First-principles data

## Ni₈Fe₂As (C2/m, monoclinic)
r2SCAN+SOC results
spin-only saturation magnetization μ₀M_s: 1.02 T